Simulation summary

- rhombohedral In3AlN4 in R3m, no. 160: HSE06 unit cell volume (hexagonal axes) 340.0 Å³, number of formula units Z 3